{"compound": "L12 Pt3Ag", "system": "(001)-plane biaxial strain: +2.4%", "method": "hybrid DFT (HSE06)", "DOS near EF (about ±0.2 eV) [states/eV per atom]": 0.646, "⟨vF⟩ [10⁵ m/s]": 5.404, "average in-plane stress (tensile positive) [GPa]": 3.518}